First-principles data

With r²SCAN+rVV10, we obtain for HfAl2Te5 (No. 11) a unit cell volume (16 atoms) of 529.3 Å³.

With HSE06+D3, we obtain for UTeO6 (No. 14) a conventional cell volume (32 atoms) of 500.8 Å³.

Calculations on CdCu2ZnO4 (P-42m) with MACE-MPA-0 (machine-learned potential) yield a volume of the unit cell of 96.64 Å³, a number of atoms in the cell of 8 and a volume per atom of 12.08 Å³.

With PET-OMat-S (machine-learned potential), we obtain for GaInCu2MgS5 (No. 8) a unit-cell volume (Z = 2) of 417.9 Å³.

Calculations on Cd2Er (No. 191) with r²SCAN yield a cell volume of 70.68 Å³, a number of formula units Z of 1 and a volume per atom of 23.56 Å³.

With r²SCAN+rVV10, we obtain for Cs2Na2USe4 (C2/m) a unit cell volume of 572.2 Å³ and a number of atoms in the cell of 18.

Calculations on WZr8Hf7O32 (No. 121) with r²SCAN yield a unit cell volume (96 atoms) of 1068 Å³.

Calculations on Ir2Hf (No. 65) with GGA-PBEsol yield a cell volume V (Z = 4) of 188.6 Å³ and a volume per atom of 15.72 Å³.

With PET-OMAD-S (machine-learned potential), we obtain for Zn2Pt2La (No. 139) a unit cell volume (Z = 2) of 190.6 Å³.

With rVV10, we obtain for Au3V2Nb (No. 123) a unit cell volume (6 atoms) of 100.1 Å³.

With HSE, we obtain for AgIn27As27I (R3) a cell volume (hexagonal axes) of 4830 Å³, a number of formula units Z of 3 and a volume per atom of 28.75 Å³.

With EAM (force field), we obtain for D022 TaPd3 (I4/mmm) a unit cell volume (8 atoms) of 125.9 Å³ and a volume per atom of 15.73 Å³.

Calculations on Be3HgS4 (P-43m) with GGA-PBEsol yield a volume of the unit cell of 134.4 Å³ and a number of atoms in the cell of 8.

Calculations on NaRa2O6I (Fm-3m) with HSE yield a cell volume V of 612.3 Å³, a number of formula units Z of 4 and a volume per atom of 15.31 Å³.

Calculations on In2NP (No. 160) with PET-OMat-S (machine-learned potential) yield a unit cell volume (hexagonal axes) of 252.4 Å³ and a number of atoms in the cell of 12.

Calculations on Au2ZnMgK2Se4 (No. 21) with r²SCAN+D3(BJ) yield a unit-cell volume of 520.6 Å³ and a number of formula units Z of 2.

Calculations on Cr19O48 (No. 2) with r²SCAN+U yield a cell volume V (Z = 1) of 1043 Å³.

Calculations on SiSe2 (No. 14) with r²SCAN+D3(BJ) yield a volume of the conventional unit cell of 650.1 Å³ and a number of atoms in the cell of 24.

With r²SCAN+U, we obtain for NaTlCu2F8 (I422) a volume of the unit cell (Z = 2) of 289.7 Å³.

Calculations on Ag4Ca5Ge (No. 123) with r²SCAN yield a conventional cell volume (10 atoms) of 247.5 Å³.

Calculations on Hg2ZnMgSeTe3 (No. 39) with PET-OMat-S (machine-learned potential) yield a unit cell volume (32 atoms) of 1038 Å³.

With r²SCAN, we obtain for Ta4Nb2Mn7 (R-3m) a unit-cell volume (hexagonal axes) of 587.0 Å³ and a number of formula units Z of 3.

With r²SCAN, we obtain for MnP-type NiSi (Pnma) a unit cell volume (Z = 4) of 95.17 Å³.

With PET-MAD-S 1.6 (machine-learned potential), we obtain for In3AuSc2 (No. 156) a volume of the unit cell (Z = 1) of 133.1 Å³.

Calculations on TcTi3 (No. 225) with r²SCAN yield a unit-cell volume (Z = 4) of 255.4 Å³.

With PET-MAD-S 1.6 (machine-learned potential), we obtain for Tl2BC2 (No. 139) a unit cell volume of 154.2 Å³ and a number of formula units Z of 2.

Calculations on HgMnSeTe (No. 8) with GGA-PBEsol yield a unit cell volume of 459.3 Å³, a number of atoms in the cell of 16 and a volume per atom of 28.71 Å³.

With BEEF-vdW, we obtain for Cu2AgFrS2 (No. 12) a unit cell volume (12 atoms) of 381.3 Å³.

Calculations on D019 SnFe3 with SevenNet-0 (machine-learned potential) yield a conventional cell volume of 111.1 Å³ and a number of atoms in the cell of 8.

With r²SCAN+rVV10, we obtain for TaCd2Na3O6 (No. 12) a cell volume V of 296.2 Å³ and a number of formula units Z of 2.

Calculations on ScLaO3 (No. 156) with GGA-PBEsol yield a cell volume of 67.77 Å³, a number of formula units Z of 1 and a volume per atom of 13.55 Å³.

Calculations on IrNiCo4 (No. 174) with r²SCAN yield a conventional cell volume (6 atoms) of 68.28 Å³.